DFT results

When corundum-type In2O3(0001) surface [R-3c] (thickness t = 12.1 Å) is calculated with DFT (LDA), the surface electron affinity (EA) is 5.50 eV. When In2O3 (Ia-3) is measured, the surface electron affinity is 4.5 eV.
We ran HSE06@PBE on orthorhombic InGaS2(100) surface [Pmn21] (thickness t = 7.5 Å) and found that its surface electron affinity (EA) is 4.27 eV.
When the (10-10) surface of AlInO3 [P63/mmc] (8.5 Å film) is calculated with DFT (r2SCAN), the surface electron affinity (EA) is 3.93 eV.
We ran DFT (LDA) on the (010) surface of ZnSnAsP [Cc] (12.2 Å film) and found that its surface electron affinity (EA) is 4.70 eV.